Computed values

Calculations on CoI2O6 (space group P21) with HSE06 yield a unit-cell volume (18 atoms) of 274.2 Å³ and a volume per atom of 15.23 Å³. With PET-OMat-S+D3(BJ) (machine-learned potential), we obtain for GaAlP2 (space group R3m) a volume of the conventional unit cell (hexagonal axes) of 242.6 Å³ and a number of formula units Z of 3. Calculations on C4H5N3O2 (space group P1) with r2SCAN+D4 yield a unit cell volume (Z = 1) of 130.6 Å³. Calculations on ordered Hf0.5Zr0.5SnSe4 (space group P-1) with rVV10 yield a unit cell volume (12 atoms) of 325.3 Å³. With r2SCAN+U, we obtain for LiFeInWO6 (space group P1) a cell volume (10 atoms) of 110.9 Å³. Calculations on Y2VIrRh2 (space group C2/m) with r²SCAN yield a cell volume V (Z = 2) of 212.4 Å³. With PBEsol, we obtain for Ta4Nb4Pb (space group Imm2) a cell volume V of 329.3 Å³ and a number of formula units Z of 2. Calculations on 2H-gallium(III) antimonide with PBEsol yield a unit cell volume (4 atoms) of 114.0 Å³ and a volume per atom of 28.51 Å³. Calculations on CoPt8 (space group I4/mmm) with r2SCAN+rVV10 yield a cell volume of 265.8 Å³ and a number of formula units Z of 2. Calculations on CaHgIn10 (space group P6/mmm) with PET-OMAD-S (machine-learned potential) yield a volume of the unit cell (12 atoms) of 336.3 Å³. With r²SCAN, we obtain for LiIr2Sn (space group Fm-3m) a unit cell volume (Z = 4) of 235.0 Å³. Calculations on PtPdTe4 (space group P21/c) with PBE yield a cell volume of 306.1 Å³, a number of formula units Z of 2 and a volume per atom of 25.51 Å³. Calculations on NdCuIn3 (space group I4mm) with MACE-MPA-0 (machine-learned potential) yield a volume of the unit cell of 238.6 Å³, a number of atoms in the cell of 10 and a volume per atom of 23.86 Å³. With r2SCAN+rVV10, we obtain for Mg2CdTe3 (space group Cc) a unit cell volume (24 atoms) of 810.5 Å³. With MACE-MPA-0 (machine-learned potential), we obtain for NbWFe2Co8 (space group P-4m2) a volume of the unit cell (24 atoms) of 289.2 Å³. Calculations on Ti3RuAl3Sn2 (space group P-62m) with PBEsol yield a volume of the conventional unit cell of 157.8 Å³ and a number of atoms in the cell of 9. Calculations on Cd3Zn3S4Se2 (space group P3m1) with r²SCAN yield a unit cell volume of 282.0 Å³ and a number of atoms in the cell of 12. With r²SCAN, we obtain for tuite (tricalcium orthophosphate) a unit-cell volume (hexagonal axes) of 444.2 Å³ and a number of atoms in the cell of 39. With PBEsol, we obtain for BaPbSn2S6 (space group P4/mmm) a cell volume (10 atoms) of 246.9 Å³ and a volume per atom of 24.69 Å³. Calculations on TlF (space group P-3m1) with rev-vdW-DF2 yield a unit cell volume of 105.5 Å³ and a number of atoms in the cell of 4. Calculations on CuSe2O5 (copper(II) diselenite) (space group Pbcn) with r²SCAN yield a unit cell volume (32 atoms) of 421.1 Å³. Calculations on Cu4ZnCdGe2Te8 (space group C2) with SG4 yield a volume of the unit cell of 871.0 Å³ and a number of formula units Z of 2. Calculations on TaPd (space group P4/nmm) with MS-PBEl yield a cell volume of 64.96 Å³ and a number of atoms in the cell of 4. Calculations on Co3In2 (space group P-3m1) with PBEsol yield a unit cell volume of 76.11 Å³ and a number of formula units Z of 1. Calculations on anti-NiAs-type niobium(III) nitride with r²SCAN yield a unit-cell volume (Z = 2) of 43.36 Å³. Calculations on ThOSe (thorium oxide selenide) (space group P4/nmm) with r2SCAN+rVV10 yield a cell volume of 114.5 Å³, a number of atoms in the cell of 6 and a volume per atom of 19.09 Å³. Calculations on ScNiGa5 (space group P4/mmm) with PBEsol yield a unit-cell volume (7 atoms) of 110.2 Å³. Calculations on AuZn3 (space group Pm-3m) with HSE06 yield a cell volume (Z = 1) of 61.11 Å³. With PBE, we obtain for CsCl-type ScRu a unit-cell volume (Z = 1) of 33.05 Å³. Calculations on Zr3Te2Se (space group Cmcm) with PBEsol yield a unit cell volume of 526.2 Å³ and a number of formula units Z of 4. Calculations on KAg3Cl6 (space group Cmmm) with r2SCAN+rVV10 yield a unit cell volume (Z = 2) of 501.6 Å³. With LDA, we obtain for CuO (copper monoxide) (space group F-43m) a cell volume (8 atoms) of 85.32 Å³.